DFT results

ZrCo3B2 in R-3m by r2SCAN → net magnetization 0.00 μB/atom
monoclinic MnTaO$_{4}$ in P2/c by HSE06 → net magnetization 0.00 μB/atom
V4InC2As in P-6m2 by r2SCAN → net magnetization 0.00 μB/atom
cubic Hf$_{2}$FeCu in Fm$\bar{3}$m by r2SCAN+rVV10 → net magnetization 0.08 μB/atom